Computed values

compound; space group; system; method; remark; result
La3BeCrS7; P63, hexagonal; -; HSE06; -; theoretical lowest direct bandgap 2.18 eV
Sc2HfS5; Cmcm, orthorhombic; -; r2SCAN with spin–orbit coupling; -; "magnitude of the valence-band spin splitting 0.00 meV; spin-splitting coefficient αVB 0.00 eV Å; CB spin splitting 0.00 meV; conduction-band spin-splitting coefficient α 0.00 eV Å"
Cu4Ag3Sn3; P3m1, trigonal; -4.5% (0001) biaxial strain; PBEsol; -; volume 18 Å³ per atom
rutile SnO2; P42/mnm; Au on Sn's site; DD-RSH-CAM; further charges may be stable; "zero-phonon energy for hole capture at a centre of charge 0 2.51 eV; reorganization energy for hole capture by the q = 0 defect 1.25 eV; mean energy of the phonons coupled to hole capture by a centre of charge 0 62 meV; lower bound on the HR factor for hole capture at charge 0 20.1; classical hole capture barrier from the configuration coordinate diagram (initial charge 0) 0.32 eV; PL peak position for radiative hole capture by the 0 charge state 1.26 eV"